Computed values

AlTi3N5 (space group Cm) was studied in r²SCAN, where its unit cell volume (Z = 2) equals 182.0 Å³.

ordered Ba0.25Sr0.75F2 (space group Pm-3m) was studied in GGA-PBE, where its cell volume (12 atoms) equals 212.3 Å³.

Within r²SCAN+rVV10, Ba2LaNbO6 (space group I4/m) is found to have a unit cell volume (20 atoms) of 320.1 Å³.

Within r²SCAN+rVV10, Te8Se (space group C2) is found to have a cell volume of 600.8 Å³ and a number of formula units Z of 2.

Within SevenNet-0+D3(BJ) (machine-learned potential), Sr2ZrSnO6 (space group C2/m) is found to have a conventional cell volume (20 atoms) of 276.5 Å³ and a volume per atom of 13.83 Å³.

ZrS2 (space group R-3m) was studied in PET-OMAD-S+D3(BJ) (machine-learned potential), where its conventional cell volume (hexagonal axes, Z = 3) equals 188.4 Å³.

Within r²SCAN, Nb3Be2 (space group P4/mbm) is found to have a unit cell volume (10 atoms) of 142.4 Å³.

MgCdHg3S5 (space group R3m) was studied in GGA-PBEsol, where its unit cell volume (hexagonal axes, 30 atoms) equals 739.2 Å³.

Hf2NCl2 (space group P-3m1) was studied in r²SCAN+rVV10, where its cell volume (Z = 1) equals 86.45 Å³ and its volume per atom equals 17.29 Å³.

Within GGA-PBE, CSi3 (space group R-3m) is found to have a volume of the unit cell (hexagonal axes, 24 atoms) of 356.7 Å³ and a volume per atom of 14.86 Å³.

Nb5Ga3 (space group I4/mcm) was studied in PET-OMAD-S (machine-learned potential), where its cell volume (Z = 4) equals 526.7 Å³.

Within PET-MAD-S 1.6 (machine-learned potential), In3Ga3P2As4 (space group P3m1) is found to have a volume of the unit cell (Z = 1) of 296.9 Å³ and a volume per atom of 24.74 Å³.